First-principles data

## MgRu2O6 (space group P321)
r2SCAN results
total magnetic moment per atom: 0.00 Bohr magnetons per atom

## UNiAs2 (space group P4/nmm)
r2SCAN results
total magnetic moment per atom: 0.00 Bohr magnetons per atom